Computed values

VIr3–AlN(000-1) interface
functional: DFT (r2SCAN)
interfacial energy per unit area (γ_int): 2.55 J m-2